Computed values

[DFT-r2SCAN] YNi5P3 (space group No. 63): resistivity–mean free path product along the worst axis = 22.2 ×10⁻¹⁶ Ω m²
[r2SCAN+U] PbNi2V2O8 (space group No. 110), (110) facet: surface energy = 0.92 J m⁻²